Calculated properties

Within r2SCAN+U, Mn3O2(PO4)2 (P-1) is found to have a cell volume of 163.9 Å³, a number of formula units Z of 1 and a volume per atom of 10.93 Å³.